Computed values

1. Ag$_{16}$PbMg$_7$Ge$_8$Se$_{32}$ (P1): HSEsol cell volume V (64 atoms) 1629 Å³
2. YOs2Ge2 (I4/mmm): DFT-r2SCAN cell volume V (Z = 2) 177.4 Å³